Q: What does r2SCAN give for SrNiZnGa (R3m)?
A: The conventional cell volume (hexagonal axes) is 253.6 Å³ and the number of atoms in the cell is 12.

Q: What does r2SCAN+D3(BJ) give for Nb₂S₃Se (Pm)?
A: The cell volume V is 120.7 Å³ and the number of formula units Z is 1.

Task: estimate the r2SCAN+U+rVV10 result for NiO₆Se₂Tl₂ (C2/m).
Answer: unit-cell volume (22 atoms) 379.1 Å³ and volume per atom 17.23 Å³

Task: estimate the LDA result for C₂GeSi (P4̄m2).
Answer: volume of the unit cell 43.80 Å³ and number of atoms in the cell 4

Task: estimate the PET-OMat-S (machine-learned potential) result for Ag₂GaLa₄Pb (R3̄m).
Answer: unit-cell volume (hexagonal axes, Z = 3) 698.3 Å³ and volume per atom 29.09 Å³

Task: estimate the SevenNet-0 (machine-learned potential) result for GeNi₂Pt₂Si₃ (Pm).
Answer: volume of the conventional unit cell 113.5 Å³ and number of formula units Z 1

Task: estimate the PBEsol+D3(BJ) result for Li₂SiSrTe₄ (I4̄2m).
Answer: cell volume (Z = 2) 434.7 Å³ and volume per atom 27.17 Å³

Q: What does PBE give for NiAl4 (I4/m)?
A: The cell volume (Z = 2) is 146.8 Å³ and the volume per atom is 14.68 Å³.

Q: What does PET-OMat-S+D3(BJ) (machine-learned potential) give for Cl₆HgPt (C2/m)?
A: The volume of the unit cell (16 atoms) is 398.9 Å³.

Task: estimate the r2SCAN result for Ca2TaMoO6 (P21/c).
Answer: unit cell volume 243.2 Å³ and number of formula units Z 2

Task: estimate the PBEsol result for AuCuPd₄ (P4/mmm).
Answer: cell volume V (6 atoms) 86.57 Å³ and volume per atom 14.43 Å³

Q: What does MACE-MPA-0 (machine-learned potential) give for In2GaAuO6 (P-1)?
A: The unit cell volume (Z = 1) is 120.7 Å³ and the volume per atom is 12.07 Å³.

Task: estimate the MEAM (force field) result for Co3Pd (Pmmm).
Answer: unit-cell volume 48.61 Å³ and number of atoms in the cell 4

Q: What does r2SCAN give for AlCl₄Cu (I4̄)?
A: The unit cell volume (Z = 2) is 299.9 Å³.

Task: estimate the vdW-DF2 result for Ge2Mg2STe3 (P4/mmm).
Answer: unit cell volume 223.2 Å³, number of formula units Z 1 and volume per atom 27.90 Å³

Q: What does r2SCAN+rVV10 give for Li₂S (P6̄2m)?
A: The cell volume is 127.1 Å³ and the number of atoms in the cell is 9.

Q: What does r2SCAN+rVV10 give for Bi₄S₅Te (C2/m)?
A: The unit cell volume (20 atoms) is 591.8 Å³.

Q: What does r2SCAN give for Co₅PSi₉ (I4̄)?
A: The unit cell volume (30 atoms) is 373.2 Å³ and the volume per atom is 12.44 Å³.

Task: estimate the PBE result for Bi₂O₈TiW (C2).
Answer: conventional cell volume 319.1 Å³ and number of atoms in the cell 24

Task: estimate the OFR2 result for HfSnTi (I4mm).
Answer: volume of the conventional unit cell (6 atoms) 117.7 Å³

Q: What does GFN1-xTB (tight binding) give for C₄MoTi₃ (R3̄m)?
A: The cell volume V (hexagonal axes, Z = 3) is 239.5 Å³ and the volume per atom is 9.979 Å³.

Task: estimate the r2SCAN result for Ni₃S₂Th₂ (Cmcm).
Answer: unit cell volume 526.4 Å³ and number of atoms in the cell 28

Task: estimate the PBEsol result for AuPSr (I4̄m2).
Answer: unit cell volume 271.1 Å³, number of atoms in the cell 12 and volume per atom 22.59 Å³

Q: What does r2SCAN give for O₆Sr₂TiZr (I4/m)?
A: The cell volume is 258.0 Å³, the number of atoms in the cell is 20 and the volume per atom is 12.90 Å³.

Q: What does r2SCAN+rVV10 give for K₃NbSeTe₃ (Pnma)?
A: The unit-cell volume (Z = 4) is 1174 Å³ and the volume per atom is 36.68 Å³.

Task: estimate the r2SCAN result for Ba₂Ca₂Cu₃O₁₀Tl₂ (I4/mmm).
Answer: unit-cell volume 536.2 Å³ and number of formula units Z 2

Q: What does PBEsol give for Cu₅La (F4̄3m)?
A: The volume of the unit cell is 355.0 Å³, the number of formula units Z is 4 and the volume per atom is 14.79 Å³.

Q: What does PBEsol give for CGeSn₆ (R3m)?
A: The cell volume V (hexagonal axes) is 696.4 Å³ and the number of atoms in the cell is 24.

Task: estimate the r2SCAN+rVV10 result for Bi₄Na₅S₉ (I4/mmm).
Answer: unit cell volume 824.0 Å³, number of formula units Z 2 and volume per atom 22.89 Å³

Task: estimate the r2SCAN result for byströmite (MgO₆Sb₂).
Answer: volume of the conventional unit cell 201.8 Å³ and number of atoms in the cell 18

Q: What does PBEsol give for Gd₂NiZn₃ (Pmm2)?
A: The unit cell volume (Z = 1) is 113.2 Å³.

Q: What does optB88-vdW give for Mo₃STe₇W (Pm)?
A: The volume of the conventional unit cell is 316.1 Å³ and the number of formula units Z is 1.